## barium manganese arsenide (#139)
DFT (r2SCAN) results
volume of the unit cell (10 atoms): 233.7 Å³
volume per atom: 23.37 Å³

## PaZr₃Re₆Os₂ (#156)
DFT (r2SCAN) results
volume of the unit cell (12 atoms): 210.7 Å³
volume per atom: 17.56 Å³

## Zr₄Te₈F (#156)
DFT (r2SCAN) results
conventional cell volume: 398.6 Å³
number of atoms in the cell: 13

## SrCd₂ (#74)
SOGGA results
unit cell volume (Z = 4): 330.9 Å³